Simulation summary

| formula | symmetry | method | result |
|---|---|---|---|
| NiFe<sub>2</sub>O<sub>4</sub> | P-1, No. 2 | r2SCAN+U | energy above the convex hull of competing phases 27 meV atom⁻¹ |
| KWO<sub>3</sub> | Pm-3m, No. 221 | DFT (r2SCAN) | magnetization M 0.0 μB per atom |
| KTl3CrF5 | R-3m | r2SCAN+U | volumetric mass density 6.52 g/cm³; energy above the convex hull of competing phases 463 meV atom⁻¹ |
| MgPt<sub>2</sub>In<sub>3</sub> | R3m, No. 160 | PET-OMat-S (machine-learned potential) | lowest zone-center optical phonon frequency (negative if imaginary) 48.35 cm^-1 |